Computed values

Q: What does DFT-r2SCAN give for PtV2N [P6_3/mmc]?
A: The average Bader volume per V atom is 8.7 Å3, the average Bader volume per Pt atom is 19.7 Å3 and the average Bader volume per N atom is 9.4 Å3.

Q: What does DFT-r2SCAN give for Ti3Cu2 [I4/mmm]?
A: The average Bader volume per Ti atom is 14.4 Å3 and the average Bader volume per Cu atom is 15.3 Å3.

Task: estimate the r²SCAN+rVV10 result for Pt3Fr5N3 [P-62m].
Answer: average Bader volume per Fr atom 38.9 Å3, average Bader volume per Pt atom 32.7 Å3 and average Bader volume per N atom 14.2 Å3

Task: estimate the DFT-r2SCAN result for Ba3Au4Sn2 [C2/m].
Answer: average Bader volume per Ba atom 28.3 Å3, average Bader volume per Au atom 31.9 Å3 and average Bader volume per Sn atom 32.8 Å3

Q: What does DFT-r2SCAN give for InPd4La2As3 [P-4m2]?
A: The average Bader volume per La atom is 21.9 Å3, the average Bader volume per Pd atom is 19.6 Å3, the average Bader volume per In atom is 19.3 Å3 and the average Bader volume per As atom is 20.4 Å3.

Q: What does DFT-r2SCAN give for Co2YLaSi4 [Pm]?
A: The average Bader volume per La atom is 20.3 Å3, the average Bader volume per Y atom is 15.2 Å3, the average Bader volume per Co atom is 14.5 Å3 and the average Bader volume per Si atom is 17.9 Å3.

Task: estimate the DFT-r2SCAN result for In5La2Ge [Pbam].
Answer: average Bader volume per La atom 23.3 Å3, average Bader volume per In atom 27.2 Å3 and average Bader volume per Ge atom 27.3 Å3

Q: What does DFT-r2SCAN give for AlAu6Sr [P4/mmm]?
A: The average Bader volume per Sr atom is 18.6 Å3, the average Bader volume per Au atom is 23.9 Å3 and the average Bader volume per Al atom is 5.5 Å3.

Task: estimate the DFT-r2SCAN result for Al3NiLa3Si2 [P-62m].
Answer: average Bader volume per La atom 22.2 Å3, average Bader volume per Ni atom 21.3 Å3, average Bader volume per Al atom 17.1 Å3 and average Bader volume per Si atom 28.2 Å3

Task: estimate the r²SCAN+U result for CaTi2O4 [Cmcm].
Answer: average Bader volume per Ca atom 10.8 Å3, average Bader volume per Ti atom 8.2 Å3 and average Bader volume per O atom 12.6 Å3

Task: estimate the r²SCAN+U+rVV10 result for Cs3CrCl7 [P21/c].
Answer: average Bader volume per Cs atom 37.2 Å3, average Bader volume per Cr atom 8.4 Å3 and average Bader volume per Cl atom 30.8 Å3

Q: What does DFT-r2SCAN give for La8AuGa2 [C2/m]?
A: The average Bader volume per La atom is 30.1 Å3, the average Bader volume per Au atom is 36.0 Å3 and the average Bader volume per Ga atom is 33.7 Å3.

Task: estimate the DFT-r2SCAN result for Zn5Au7Sc [Imm2].
Answer: average Bader volume per Sc atom 11.7 Å3, average Bader volume per Au atom 21.2 Å3 and average Bader volume per Zn atom 11.5 Å3

Q: What does r²SCAN+rVV10 give for ThIn2BaBr8 [Pmmm]?
A: The average Bader volume per Ba atom is 27.7 Å3, the average Bader volume per In atom is 29.6 Å3, the average Bader volume per Th atom is 21.5 Å3 and the average Bader volume per Br atom is 36.8 Å3.

Task: estimate the DFT-r2SCAN result for TiTa2Rh [P4mm].
Answer: average Bader volume per Ti atom 10.7 Å3, average Bader volume per Ta atom 17.5 Å3 and average Bader volume per Rh atom 20.1 Å3

Q: What does r²SCAN+U give for SrCuC2O6 [P-1]?
A: The average Bader volume per Sr atom is 16.9 Å3, the average Bader volume per Cu atom is 9.8 Å3, the average Bader volume per C atom is 3.2 Å3 and the average Bader volume per O atom is 14.1 Å3.

Task: estimate the DFT-r2SCAN result for MgTi5S10 [P-1].
Answer: average Bader volume per Mg atom 5.7 Å3, average Bader volume per Ti atom 8.9 Å3 and average Bader volume per S atom 26.2 Å3

Q: What does r²SCAN+rVV10 give for C12H8CdI2N2 [C2/c]?
A: The average Bader volume per N atom is 14.0 Å3, the average Bader volume per H atom is 6.7 Å3, the average Bader volume per Cd atom is 17.7 Å3, the average Bader volume per C atom is 10.1 Å3 and the average Bader volume per I atom is 50.3 Å3.

Task: estimate the DFT-r2SCAN result for CuBiO2 [R-3m].
Answer: average Bader volume per Bi atom 18.9 Å3, average Bader volume per Cu atom 20.9 Å3 and average Bader volume per O atom 14.5 Å3

Task: estimate the r²SCAN+U+rVV10 result for InMnCsBr4 [P2_1/m].
Answer: average Bader volume per Cs atom 39.3 Å3, average Bader volume per Mn atom 14.3 Å3, average Bader volume per In atom 31.1 Å3 and average Bader volume per Br atom 39.5 Å3

Task: estimate the r²SCAN+rVV10 result for C12H16B2Mg [P2_1/c].
Answer: average Bader volume per Mg atom 5.6 Å3, average Bader volume per B atom 3.6 Å3, average Bader volume per C atom 13.5 Å3 and average Bader volume per H atom 7.2 Å3

Task: estimate the DFT-r2SCAN result for Zn5Pd6Fe [C2/m].
Answer: average Bader volume per Fe atom 10.9 Å3, average Bader volume per Pd atom 16.7 Å3 and average Bader volume per Zn atom 11.2 Å3

Q: What does DFT-r2SCAN give for MgP2 [Cmce]?
A: The average Bader volume per Mg atom is 6.3 Å3 and the average Bader volume per P atom is 25.0 Å3.

Q: What does DFT-r2SCAN give for AlZnPtSc [F-43m]?
A: The average Bader volume per Sc atom is 10.1 Å3, the average Bader volume per Pt atom is 28.1 Å3, the average Bader volume per Zn atom is 16.3 Å3 and the average Bader volume per Al atom is 9.2 Å3.

Task: estimate the DFT-r2SCAN result for NiPd4Se8 [R-3m].
Answer: average Bader volume per Ni atom 11.7 Å3, average Bader volume per Pd atom 15.7 Å3 and average Bader volume per Se atom 25.2 Å3

Task: estimate the r²SCAN+U result for TiZrCrO6 [P4_2nm].
Answer: average Bader volume per Cr atom 6.9 Å3, average Bader volume per Zr atom 9.9 Å3, average Bader volume per Ti atom 6.9 Å3 and average Bader volume per O atom 12.4 Å3

Task: estimate the DFT-r2SCAN result for PdAg5Au2 [Cm].
Answer: average Bader volume per Pd atom 17.0 Å3, average Bader volume per Ag atom 16.1 Å3 and average Bader volume per Au atom 19.3 Å3

Task: estimate the DFT-r2SCAN result for RuYSi2 [P2_1/m].
Answer: average Bader volume per Y atom 15.6 Å3, average Bader volume per Ru atom 20.8 Å3 and average Bader volume per Si atom 17.1 Å3

Task: estimate the DFT-r2SCAN result for HgMgCaF6 [P4_2nm].
Answer: average Bader volume per Ca atom 11.9 Å3, average Bader volume per Mg atom 4.6 Å3, average Bader volume per Hg atom 18.5 Å3 and average Bader volume per F atom 15.6 Å3

Q: What does r²SCAN+rVV10 give for TaSe5 [Cmcm]?
A: The average Bader volume per Ta atom is 12.8 Å3 and the average Bader volume per Se atom is 26.9 Å3.

Q: What does DFT-r2SCAN give for ZnLa6Ge2 [Immm]?
A: The average Bader volume per La atom is 30.7 Å3, the average Bader volume per Zn atom is 35.1 Å3 and the average Bader volume per Ge atom is 30.5 Å3.

Task: estimate the DFT-r2SCAN result for Zr2GeSi [P2_1/m].
Answer: average Bader volume per Zr atom 15.3 Å3, average Bader volume per Ge atom 21.4 Å3 and average Bader volume per Si atom 20.6 Å3